Tl2CdSnTe4 (I-42m), element: Tl by PBEsol, harmonic => ratio of the lowest phonon gap's upper edge to its lower (1 if there is no gap) by PBEsol 1.18, zero-point energy by PBEsol 14.5 meV per atom, vibrational entropy at 298 K by PBEsol 436.0 J/(mol K), mean frequency of Tl's vibrations by PBEsol 38 cm⁻¹, mean force constant of Tl by PBEsol 20 N/m
TmPtZn4 (P63/mmc) by PBEsol, harmonic => ratio of the lowest phonon gap's upper edge to its lower (1 if there is no gap) by PBEsol 1, zero-point energy by PBEsol 24.2 meV per atom, vibrational entropy at 298 K by PBEsol 241.8 J/(mol K)
rhombohedral potassium calcium chloride (KCaCl3) (R-3) by PBEsol, harmonic => ratio of the lowest phonon gap's upper edge to its lower (1 if there is no gap) by PBEsol 1.12, zero-point energy by PBEsol 25.7 meV per atom, vibrational entropy at 298 K by PBEsol 196.0 J/(mol K), harmonic heat capacity at 298 K by PBEsol 119.5 J/(mol K); vs observed: KCaCl3 (orthorhombic, Pnma): standard entropy = 196.6 J/(mol K) (298 K)
monoclinic lithium azide (LiN3) (C2/m) by PBEsol, harmonic => ratio of the lowest phonon gap's upper edge to its lower (1 if there is no gap) by PBEsol 4.24, zero-point energy by PBEsol 87.5 meV per atom, vibrational entropy at 298 K by PBEsol 82.0 J/(mol K), harmonic heat capacity at 298 K by PBEsol 75.6 J/(mol K)
hexagonal BaAuP (P6_3/mmc) by PBEsol, harmonic => ratio of the lowest phonon gap's upper edge to its lower (1 if there is no gap) by PBEsol 1.08, zero-point energy by PBEsol 23.2 meV per atom, vibrational entropy at 298 K by PBEsol 127.2 J/(mol K), harmonic heat capacity at 298 K by PBEsol 72.0 J/(mol K)
cubic LiMgPdAl (F-43m) by PBEsol, harmonic => ratio of the lowest phonon gap's upper edge to its lower (1 if there is no gap) by PBEsol 1.32, zero-point energy by PBEsol 43.5 meV per atom, vibrational entropy at 298 K by PBEsol 106.8 J/(mol K)
tetragonal Zn2AlSbN4 (I-4), element: Sb by PBEsol, harmonic => ratio of the lowest phonon gap's upper edge to its lower (1 if there is no gap) by PBEsol 1.29, zero-point energy by PBEsol 73.8 meV per atom, vibrational entropy at 298 K by PBEsol 142.4 J/(mol K), mean frequency of Sb's vibrations by PBEsol 206 cm⁻¹, mean force constant of Sb by PBEsol 464 N/m, root-mean-square displacement of Sb along one axis at 0 K by PBEsol 0.0305 Å
HfTiH3 (Cmme), element: H by PBEsol, harmonic => ratio of the lowest phonon gap's upper edge to its lower (1 if there is no gap) by PBEsol 3.74, zero-point energy by PBEsol 153.3 meV per atom, vibrational entropy at 298 K by PBEsol 71.0 J/(mol K), mean frequency of H's vibrations by PBEsol 1262 cm⁻¹, mean force constant of H by PBEsol 95 N/m, root-mean-square displacement of H along one axis at 0 K by PBEsol 0.1178 Å
KC8 (P6/mmm) by PBEsol, harmonic => ratio of the lowest phonon gap's upper edge to its lower (1 if there is no gap) by PBEsol 1, zero-point energy by PBEsol 146.0 meV per atom, vibrational entropy at 298 K by PBEsol 96.3 J/(mol K)
rhombohedral ScNb2B4C (R-3m) by PBEsol, harmonic => ratio of the lowest phonon gap's upper edge to its lower (1 if there is no gap) by PBEsol 1.14, zero-point energy by PBEsol 88.7 meV per atom, vibrational entropy at 298 K by PBEsol 101.6 J/(mol K), harmonic heat capacity at 298 K by PBEsol 129.6 J/(mol K)
LaSi (Cmcm) by PBEsol, harmonic => ratio of the lowest phonon gap's upper edge to its lower (1 if there is no gap) by PBEsol 1.43, zero-point energy by PBEsol 32.2 meV per atom, vibrational entropy at 298 K by PBEsol 67.0 J/(mol K), harmonic heat capacity at 298 K by PBEsol 46.6 J/(mol K)
rhombohedral Cs3Al2F9 (R3m) by PBEsol, harmonic => ratio of the lowest phonon gap's upper edge to its lower (1 if there is no gap) by PBEsol 1.18, zero-point energy by PBEsol 48.4 meV per atom, vibrational entropy at 298 K by PBEsol 431 J/(mol K), harmonic heat capacity at 298 K by PBEsol 294 J/(mol K)
orthorhombic CsYMgTe3 (Cmcm), element: Cs by PBEsol, harmonic => ratio of the lowest phonon gap's upper edge to its lower (1 if there is no gap) by PBEsol 1.36, zero-point energy by PBEsol 20.7 meV per atom, vibrational entropy at 298 K by PBEsol 276.0 J/(mol K), mean frequency of Cs's vibrations by PBEsol 47 cm⁻¹, mean force constant of Cs by PBEsol 19 N/m, root-mean-square displacement of Cs along one axis at 0 K by PBEsol 0.0545 Å
LiNi3O4 (Cmmm) by PBEsol, harmonic => ratio of the lowest phonon gap's upper edge to its lower (1 if there is no gap) by PBEsol 1, zero-point energy by PBEsol 56.8 meV per atom, vibrational entropy at 298 K by PBEsol 156.0 J/(mol K), harmonic heat capacity at 298 K by PBEsol 164.8 J/(mol K)
monoclinic KTaS3 (Cc), element: K by PBEsol, harmonic => ratio of the lowest phonon gap's upper edge to its lower (1 if there is no gap) by PBEsol 1.04, zero-point energy by PBEsol 33.7 meV per atom, vibrational entropy at 298 K by PBEsol 185.5 J/(mol K), mean frequency of K's vibrations by PBEsol 82 cm⁻¹, mean force constant of K by PBEsol 17 N/m, root-mean-square displacement of K along one axis at 0 K by PBEsol 0.0776 Å
tetragonal Li2ICl (P-4m2) by PBEsol, harmonic => ratio of the lowest phonon gap's upper edge to its lower (1 if there is no gap) by PBEsol 1.78, zero-point energy by PBEsol 35.7 meV per atom, vibrational entropy at 298 K by PBEsol 140.4 J/(mol K)